Computed values

According to r2SCAN, the (112) surface of Zr6PtGa (space group P4/mmm) (slab: large) has a r2SCAN-calculated hydrogen adsorption energy ΔE_H of -1.29 eV, an E<sub>ads</sub> of OH (r2SCAN) of -2.909 eV and a difference in adsorption energy (H minus OH) at the r2SCAN level of 1.61 eV.